AuScY [P$\bar{6}$2m] was studied in r2SCAN meta-GGA, where its Re ε$_{r}$ at 633 nm wavelength equals -3.3 and its imaginary part of the dielectric constant at a wavelength of 633 nm equals 14. Zn$_{2}$AuBaP [I4mm] was studied in r2SCAN meta-GGA, where its Re ε$_{r}$ at 633 nm wavelength equals 12 and its imaginary part of the dielectric constant at a wavelength of 633 nm equals 16. Within r2SCAN meta-GGA, Ni$_{15}$VGe$_{4}$ [P4/mmm] is found to have a Re ε$_{r}$ at 633 nm wavelength of -14 and an imaginary part of the dielectric constant at a wavelength of 633 nm of 30. AuAsTe$_{4}$ [C2/m] was studied in r2SCAN+rVV10, where its Re ε$_{r}$ at 633 nm wavelength equals -28 and its imaginary part of the dielectric constant at a wavelength of 633 nm equals 11. Ru$_{3}$Zr$_{5}$ [P4/mmm] was studied in r2SCAN meta-GGA, where its Re ε$_{r}$ at 633 nm wavelength equals 7.9 and its imaginary part of the dielectric constant at a wavelength of 633 nm equals 25. Ni$_{3}$HfSc$_{2}$ [Cmmm] was studied in r2SCAN meta-GGA, where its Re ε$_{r}$ at 633 nm wavelength equals 0.87 and its imaginary part of the dielectric constant at a wavelength of 633 nm equals 8.2. AuAgPtY [F$\bar{4}$3m] was studied in r2SCAN meta-GGA, where its Re ε$_{r}$ at 633 nm wavelength equals -10 and its imaginary part of the dielectric constant at a wavelength of 633 nm equals 6.0. CdBaGe [P6$_{3}$/mmc] was studied in r2SCAN meta-GGA, where its Re ε$_{r}$ at 633 nm wavelength equals -1.3 and its imaginary part of the dielectric constant at a wavelength of 633 nm equals 17. Within r2SCAN meta-GGA, MgCa$_{2}$Si$_{2}$ [C2/m] is found to have a Re ε$_{r}$ at 633 nm wavelength of 12 and an imaginary part of the dielectric constant at a wavelength of 633 nm of 17. NbMo5 [C2/m] was studied in r2SCAN meta-GGA, where its Re ε$_{r}$ at 633 nm wavelength equals -1.0 and its imaginary part of the dielectric constant at a wavelength of 633 nm equals 30. Within r2SCAN meta-GGA, Y$_{3}$SiS$_{2}$ [Immm] is found to have a Re ε$_{r}$ at 633 nm wavelength of 5.3 and an imaginary part of the dielectric constant at a wavelength of 633 nm of 7.4. Within r2SCAN meta-GGA, Ga$_{4}$Zn$_{3}$Ca$_{2}$Si [P$\bar{4}$m2] is found to have a Re ε$_{r}$ at 633 nm wavelength of 2.8 and an imaginary part of the dielectric constant at a wavelength of 633 nm of 25.